DFT results

ScCuSe2 (C2/m), at 300 K
functional: r2SCAN meta-GGA
median mean free path Λ of thermal energy carriers: 42 nm
median group velocity of heat-carrying phonons: 2.3 km s⁻¹
median relaxation time of heat-carrying phonons: 17 ps

Ba3Ge2B6O16 (P-1), at 600 K
functional: r2SCAN meta-GGA
median mean free path Λ of thermal energy carriers: 2.2 nm
median group velocity of heat-carrying phonons: 2.4 km s⁻¹
median relaxation time of heat-carrying phonons: 1.4 ps

GaZrHf (Fmmm), at 300 K
functional: r2SCAN meta-GGA
median mean free path Λ of thermal energy carriers: 28 nm
median group velocity of heat-carrying phonons: 2.2 km s⁻¹
median relaxation time of heat-carrying phonons: 13 ps

magnesium hexafluorogermanate (R-3), at 600 K
functional: r2SCAN meta-GGA
median mean free path Λ of thermal energy carriers: 11 nm
median group velocity of heat-carrying phonons: 3.0 km s⁻¹
median relaxation time of heat-carrying phonons: 3.2 ps

tetradymite (Bi14Te13S8), at 300 K
functional: r2SCAN+rVV10
median mean free path Λ of thermal energy carriers: 67 nm
median group velocity of heat-carrying phonons: 1.5 km s⁻¹
median relaxation time of heat-carrying phonons: 37 ps

hafnium(IV) sulfide (Fd-3m), at 600 K
functional: r2SCAN meta-GGA
median mean free path Λ of thermal energy carriers: 36 nm
median group velocity of heat-carrying phonons: 2.0 km s⁻¹
median relaxation time of heat-carrying phonons: 16 ps

Bi2YO4I (P4/mmm), at 300 K
functional: r2SCAN meta-GGA
median mean free path Λ of thermal energy carriers: 19 nm
median group velocity of heat-carrying phonons: 2.0 km s⁻¹
median relaxation time of heat-carrying phonons: 11 ps

IrCoAsO6 (P-31c), at 300 K
functional: r2SCAN+U
median mean free path Λ of thermal energy carriers: 54 nm
median group velocity of heat-carrying phonons: 3.1 km s⁻¹
median relaxation time of heat-carrying phonons: 15 ps

SrZr(BO3)2 (R-3), at 300 K
functional: r2SCAN meta-GGA
median mean free path Λ of thermal energy carriers: 16 nm
median group velocity of heat-carrying phonons: 3.0 km s⁻¹
median relaxation time of heat-carrying phonons: 5.3 ps

In2BiSbO8 (Cmmm), at 600 K
functional: r2SCAN meta-GGA
median mean free path Λ of thermal energy carriers: 25 nm
median group velocity of heat-carrying phonons: 3.1 km s⁻¹
median relaxation time of heat-carrying phonons: 8.0 ps

NaSr3SbO6 (R-3c), at 600 K
functional: r2SCAN meta-GGA
median mean free path Λ of thermal energy carriers: 16 nm
median group velocity of heat-carrying phonons: 3.1 km s⁻¹
median relaxation time of heat-carrying phonons: 4.4 ps

InGa2N3 (Cc), at 300 K
functional: r2SCAN meta-GGA
median mean free path Λ of thermal energy carriers: 290 nm
median group velocity of heat-carrying phonons: 3.6 km s⁻¹
median relaxation time of heat-carrying phonons: 70 ps

alpha-FeP4 (P21/c), at 600 K
functional: r2SCAN meta-GGA
median mean free path Λ of thermal energy carriers: 42 nm
median group velocity of heat-carrying phonons: 4.6 km s⁻¹
median relaxation time of heat-carrying phonons: 9.0 ps

Sr3Rh2O6 (R-3c), at 300 K
functional: r2SCAN meta-GGA
median mean free path Λ of thermal energy carriers: 23 nm
median group velocity of heat-carrying phonons: 3.1 km s⁻¹
median relaxation time of heat-carrying phonons: 7.2 ps

IrMnBiO6 (P4_2nm), at 300 K
functional: r2SCAN+U
median mean free path Λ of thermal energy carriers: 13 nm
median group velocity of heat-carrying phonons: 2.3 km s⁻¹
median relaxation time of heat-carrying phonons: 5.8 ps

Y2Ba2O5 (C2/m), at 300 K
functional: r2SCAN meta-GGA
median mean free path Λ of thermal energy carriers: 40 nm
median group velocity of heat-carrying phonons: 2.8 km s⁻¹
median relaxation time of heat-carrying phonons: 13 ps

Sr3Te2Se (Immm), at 600 K
functional: r2SCAN+rVV10
median mean free path Λ of thermal energy carriers: 15 nm
median group velocity of heat-carrying phonons: 1.9 km s⁻¹
median relaxation time of heat-carrying phonons: 7.3 ps

TaIrO4 (I4_1md), at 300 K
functional: r2SCAN meta-GGA
median mean free path Λ of thermal energy carriers: 82 nm
median group velocity of heat-carrying phonons: 2.8 km s⁻¹
median relaxation time of heat-carrying phonons: 21 ps

Cu2SnSeS2 (Cmc21), at 300 K
functional: r2SCAN meta-GGA
median mean free path Λ of thermal energy carriers: 140 nm
median group velocity of heat-carrying phonons: 2.1 km s⁻¹
median relaxation time of heat-carrying phonons: 60 ps

Al8Mo3 (C2/m), at 600 K
functional: r2SCAN meta-GGA
median mean free path Λ of thermal energy carriers: 17 nm
median group velocity of heat-carrying phonons: 4.2 km s⁻¹
median relaxation time of heat-carrying phonons: 3.8 ps

MoLa2O6 (I4_1/acd), at 600 K
functional: r2SCAN meta-GGA
median mean free path Λ of thermal energy carriers: 3.2 nm
median group velocity of heat-carrying phonons: 2.6 km s⁻¹
median relaxation time of heat-carrying phonons: 1.7 ps

Pt3CaO6 (Cmmm), at 600 K
functional: r2SCAN meta-GGA
median mean free path Λ of thermal energy carriers: 68 nm
median group velocity of heat-carrying phonons: 2.9 km s⁻¹
median relaxation time of heat-carrying phonons: 18 ps

InAgSeS (Cc), at 300 K
functional: r2SCAN+rVV10
median mean free path Λ of thermal energy carriers: 3.0 nm
median group velocity of heat-carrying phonons: 1.2 km s⁻¹
median relaxation time of heat-carrying phonons: 3.0 ps

cubic perovskite URbO3, at 300 K
functional: r2SCAN+U
median mean free path Λ of thermal energy carriers: 15 nm
median group velocity of heat-carrying phonons: 2.7 km s⁻¹
median relaxation time of heat-carrying phonons: 5.6 ps